Computed values

At the hybrid DFT (HSE06) level, a Bi vacancy in LaBiCu2O2Se2 (P4mm) shows a transition level above valence band (0/-1) of 0.01 eV, a transition level below conduction band (0/-1) of 1.00 eV, a transition level above valence band (-1/-2) of 0.04 eV, a transition level below conduction band (-1/-2) of 0.97 eV, a transition level above valence band (-2/-3) of 0.09 eV and a transition level below conduction band (-2/-3) of 0.92 eV.

According to DFT (r2SCAN), Zr on Al's site in amorphous AlN (mean over sites) (remark: the same calculation in HSE06 failed its lab check in oxides; a learned potential made the glass) has a transition level above valence band (+1/0) of 2.30 eV, a transition level above valence band (0/-1) of 2.56 eV and a transition level above valence band (+1/-1) of 2.43 eV.

According to hybrid DFT (HSE06), an O vacancy in 1:2 ordered perovskite Ba3MgTa2O9 (on the 6i (0.17, 0.83, 0.68) site) (remark: further charges may be stable) has a transition level above valence band (+2/+1) of 3.44 eV, a transition level below conduction band (+2/+1) of 1.42 eV, a transition level above valence band (+1/0) of 4.18 eV and a transition level below conduction band (+1/0) of 0.68 eV.

According to hybrid DFT (HSE06), Se on the F site in YSeF (P21/m) (on the 2e position, fractional coordinates 0.55, 0.25, 0.04) has a transition level above valence band (+1/-1) of 1.39 eV and a transition level below conduction band (+1/-1) of 1.66 eV.

According to r²SCAN with HSE06 band edges, a Ga vacancy in La2GaN3 (C2/c) (remark: further charges may be stable) has a transition level above valence band (+3/-3) of 1.19 eV and a transition level below conduction band (+3/-3) of 1.44 eV.

According to DD-RSH-CAM, a Ba vacancy in Ba2HfTiO6 (P4mm) has a transition level above valence band (+2/+1) of 1.20 eV and a transition level below conduction band (+2/+1) of 4.03 eV.

According to hybrid DFT (HSE06), H at an interstitial site in Cu2Ga2Se3S (C2) has a transition level above valence band (+1/-1) of 1.06 eV and a transition level below conduction band (+1/-1) of 0.48 eV.

At the DD-RSH-CAM level, an Ag vacancy in AgIn2AsS2 (I-4m2) shows a transition level above valence band (0/-1) of 0.06 eV and a transition level below conduction band (0/-1) of 0.94 eV.